Formula; Space group; Theory; Raman shift Δν̃ of the most intense peak [cm⁻¹]; Percentage contribution of the strongest mode to the total integrated Raman intensity; Absolute Raman scattering efficiency of the strongest line [×10⁻⁹ per cm per sr]; Total Raman efficiency S_tot [×10⁻⁹ per cm per sr]; Mean optical dielectric constant
CuGaI4; I-4, No. 82; r2SCAN+rVV10 and r2SCAN; 142; 51; 3200; 6400; 4.87
PtSnO4; I41md; r²SCAN; 703; 22; 500; 2200; 6.49
Ge3Si13; P1, No. 1; r²SCAN; 505; 17; 1400; 8300; 12.21
half-Heusler TaCoSn; F-43m; r²SCAN; 184; 82; 9200; 11000; 19.38